Simulation summary

Mo1 S3 Se1 V1 (#156) by r2SCAN+rVV10 → volume of the conventional unit cell 111.2 Å³, number of atoms in the cell 6
Al1 As3 In3 P1 (#25) by hybrid DFT (HSE06) → volume of the conventional unit cell 209.7 Å³, number of formula units Z 1, volume per atom 26.21 Å³
C₁₀H₁₈Cl₃EuN₂O₅ (#2) by r2SCAN+rVV10 → volume of the conventional unit cell (Z = 2) 823.7 Å³, volume per atom 10.56 Å³
Cd3 S1 Te4 Zn2 (#160) by DFT (PBEsol) → volume of the conventional unit cell (hexagonal axes) 888.5 Å³, number of formula units Z 3, volume per atom 29.62 Å³
intermetallic Nb₈Hf (#139) by DFT (PBEsol) → volume of the conventional unit cell (18 atoms) 322.4 Å³
TaReSi (Ima2) by DFT (PBE) → volume of the conventional unit cell 544.3 Å³, number of formula units Z 12
CaPtH6 (R-3m) by DFT (r2SCAN) → volume of the conventional unit cell (hexagonal axes) 223.2 Å³, number of formula units Z 3
Zn2STe (I-42d) by r2SCAN+SOC → volume of the conventional unit cell 379.2 Å³, number of formula units Z 4
TiPtPd2 (Cmcm) by EAM (force field) → volume of the conventional unit cell (Z = 4) 249.7 Å³
titanium silver fluoride (TiAgF₆) (#2) by DFT (PBEsol) → volume of the conventional unit cell 116.4 Å³, number of formula units Z 1, volume per atom 14.55 Å³
Cs7NaTe8 (Cm) by SG4 → volume of the conventional unit cell 1337 Å³, number of atoms in the cell 32, volume per atom 41.79 Å³
β-Ti by GFN1-xTB (tight binding) → volume of the conventional unit cell (2 atoms) 35.47 Å³
Ge1 S2 (#152) by HISS → volume of the conventional unit cell 206.4 Å³, number of formula units Z 3
aluminum molybdenum oxide (Al₂MoO₆) (#136) by r2SCAN+U → volume of the conventional unit cell 172.6 Å³, number of formula units Z 2
intermetallic Sr₃MgPd₃ (#63) by hybrid DFT (HSE06) → volume of the conventional unit cell 746.3 Å³, number of atoms in the cell 28, volume per atom 26.65 Å³
intermetallic FeNi₂Bi (#38) by r2SCAN+rVV10 → volume of the conventional unit cell (Z = 12) 795.4 Å³, volume per atom 16.57 Å³
ScSnS3 (C2/m) by DFT (r2SCAN) → volume of the conventional unit cell (20 atoms) 486.8 Å³, volume per atom 24.34 Å³
cesium gallium niobium bromide (Cs₄GaNbBr₁₂) (#166) by SevenNet-l3i5 (machine-learned potential) → volume of the conventional unit cell (hexagonal axes, 54 atoms) 2164 Å³
lanthanum yttrium scandium oxide (La₂YScO₆) (#156) by SevenNet-l3i5 (machine-learned potential) → volume of the conventional unit cell (Z = 1) 147.5 Å³, volume per atom 14.75 Å³
indium gallium aluminum oxide (InGaAl₂O₆) (#146) by DFT (PBE) → volume of the conventional unit cell (hexagonal axes) 303.8 Å³, number of formula units Z 3
C4 Si1 Sn3 (#215) by SevenNet-l3i5 (machine-learned potential) → volume of the conventional unit cell (8 atoms) 117.7 Å³
Si₃H₃OBr₇·2H₂O (#1) by DFT (r2SCAN) → volume of the conventional unit cell 464.0 Å³, number of formula units Z 1
Sn4SSe3 (P4/mmm) by revTPSS → volume of the conventional unit cell 208.7 Å³, number of atoms in the cell 8
Fe3Co2Pd (Cmmm) by DFT (PBE) → volume of the conventional unit cell 149.3 Å³, number of atoms in the cell 12
intermetallic Cr₂Ga (#139) by PET-OMat-S (machine-learned potential) → volume of the conventional unit cell 75.64 Å³, number of formula units Z 2
Suzuki-type Li₆CoCl₈ by DFT (PBE) → volume of the conventional unit cell (Z = 4) 1087 Å³
tin magnesium fluoride (SnMg₂F₆) (#189) by SevenNet-0 (machine-learned potential) → volume of the conventional unit cell (9 atoms) 125.6 Å³
praseodymium zinc manganese nitride (PrZn₃MnN₄) (#11) by DFT (r2SCAN) → volume of the conventional unit cell 446.4 Å³, number of atoms in the cell 36
MgCdS2 (P-4m2) by TM → volume of the conventional unit cell 94.76 Å³, number of atoms in the cell 4
La3 Sb1 Se2 (#71) by DFT (PBEsol) → volume of the conventional unit cell (Z = 2) 352.7 Å³, volume per atom 29.39 Å³
silver scandium telluride (AgScTe₂) (#164) by r2SCAN+rVV10 → volume of the conventional unit cell 104.0 Å³, number of formula units Z 1
hcp Dy (#194) by RPBE → volume of the conventional unit cell (2 atoms) 66.80 Å³